formula & functional & remark & ion-clamped dielectric constant of the film perpendicular to its plane \\
\hline
cubic carbon(100) grown on iridium(100), which rearranged & r2SCAN+rVV10 & this method missed its lab check & 5.83 \\